Compound; Symmetry; Case; Method; Remark; Result; observed
Ta2RhZn; No. 12; -; r²SCAN; -; "density 14.06 g/cm³; energy above competing phases 102 meV/atom; cohesive energy 5.99 eV/atom; states at Fermi level 0.77 per eV per atom"; -
Ag6TeS6; No. 166; -; r²SCAN; -; "density 5.836 g/cm³; mean distance to the nearest neighbour 2.452 Å; lattice constant a 11.57 Å; lattice constant c 7.122 Å; mean distance from the S site to its 3 nearest neighbours 2.522 Å"; -
a-Sb36Se33Te31; -; -; r2SCAN+rVV10; a learned potential made the glass; "density 5.542 g/cm³; Young's modulus 20.852 GPa; mean bond length 2.755 Å; formation energy -0.097 eV/atom"; -
a-SiO2-B2O3-GeO2-ZrO2 (molar ratio 59.9:13:16.9:10.2); -; -; r2SCAN+rVV10; a learned potential made the glass; "density 2.659 g/cm³; Young's modulus 50.387 GPa; mean coordination of the cations 3.908; mean bond length 1.645 Å; formation energy -2.720 eV/atom"; -
Au; -; -; r2SCAN+rVV10; -; "density 18.99 g/cm³; energy above competing phases 2 meV/atom; cohesive energy 3.81 eV/atom; states at Fermi level 0.27 per eV per atom"; density = 19.32 g/cm³ (fcc, 273 K), cohesive energy = 3.81 eV per atom (fcc)
Ti3W7N12; No. 162; -; r²SCAN; -; "density 11.75 g/cm³; cohesive energy 6.57 eV/atom; states at Fermi level 0.39 per eV per atom"; -
a-ZrO2-TiO2 (40 mol% TiO2, balance ZrO2); -; -; r2SCAN+rVV10; a learned potential made the glass; density 4.88 g/cm³; -
K2Pd4P3; I-4m2; -; r²SCAN; -; "density 5.79 g/cm³; energy above competing phases 138 meV/atom; cohesive energy 3.58 eV/atom; states at Fermi level 0.69 per eV per atom"; -
BiCoGaO6; P42nm; -; r2SCAN+U+rVV10; -; "density 7.56 g/cm³; energy above competing phases 106 meV/atom"; -
NiTeSe; Cm; -; r2SCAN+rVV10; elastically unstable; density 6.98 g/cm³; NiTeSe (kitkaite, hexagonal, P-3m1): density = 7.19 g/cm³
SrFe6Sb; P-1; -; r²SCAN; -; "density 6.34 g/cm³; energy above competing phases 68 meV/atom; cohesive energy 4.27 eV/atom; states at Fermi level 0.56 per eV per atom"; -
InAlSe2; I4/mcm; -; r2SCAN+rVV10; -; "density 4.91 g/cm³; energy above competing phases 50 meV/atom; cohesive energy 3.73 eV/atom"; -
K2TaAlO6; No. 123; P4/mmm ordering, 33% unlike pairs; r²SCAN; -; "density 5.275 g/cm³; mean distance to the nearest neighbour 2.091 Å"; -
Sr2CrRuO6; No. 36; -; r²SCAN; -; "density 5.72 g/cm³; cohesive energy 5.44 eV/atom"; -
spinel CdRh2O4; -; -; r²SCAN; -; "density 7.46 g/cm³; energy above competing phases -52 meV/atom; cohesive energy 4.38 eV/atom"; -
Ni6AlSi; No. 123; -; OFR2; -; "density 7.95 g/cm³; states at Fermi level 0.72 per eV per atom"; -